Computed values

sodium titanium sulfide (NaTiS₂) [R3̄m, #166], double counting: fixed, kelvin: 600; PBEsol+DMFT at 600 K with a fixed double counting, paramagnetic; m*/m_band (DMFT) 1.6; coefficient of the T-linear electronic heat capacity per formula unit in DMFT 14.6 mJ/(mol K²); largest screened local moment along one axis from paramagnetic DMFT 0.5 μB; maximum DMFT instantaneous local moment √⟨m_z²⟩ 1.58 μB